r2SCANh predicts that ThCr2Si2-type Zn₂BaAs₂ has a total magnetic moment per formula unit of 0.00 μB.
r2SCAN predicts that Ta3Ge2 (space group P4/mbm) has a total spin moment of 0.00 μB per formula unit.
r2SCAN+rVV10 predicts that Li₄CsCl₅ (space group #115) has a total magnetic moment per formula unit of 0.00 μB.
HSE06 gives TaHfScO₆ (space group #60) a total magnetic moment per formula unit of 0.00 μB.
PBE gives TiH₆B (space group #50) a net moment of 0.00 μB/formula unit.
r2SCAN+D4 predicts that SCl₂F₅B (space group #8) has a total magnetic moment of 0.00 μB per formula unit.
r2SCAN+rVV10 predicts that WIr₂Te₆ (space group #160) has a total spin moment of 0.00 μB/formula unit.
r2SCAN+U gives VTiLiO₄ (space group #78) a magnetic moment per formula unit of 0.00 μB.
PBE predicts that Os₂Re₂YB₄ (space group #81) has a magnetic moment of 0.00 μB/formula unit.
PBEsol+SOC predicts that W₃CrSb₈ (space group #89) (remark: not the ground state) has a total magnetic moment of 2.66 μB per formula unit.
optB86b-vdW gives PbFeO₄B (space group #62) (remark: in its own antiferromagnetic order) a net magnetic moment of 0.00 μB/formula unit.
r2SCAN predicts that Ti2Ag5C (space group P-3m1) has a total magnetic moment of 0.00 μB per formula unit.